Simulation summary

* monoclinic HfO2 [P21/c], Si on Hf's site next to interstitial H: DFT-r2SCAN binding energy (positive if they attract) (Si_Hf(0) + H_i(+1) → Si_Hf–H_i(+1)) 0.61 eV, binding energy (positive if they attract) (Si_Hf(0) + H_i(-1) → Si_Hf–H_i(-1)) 1.81 eV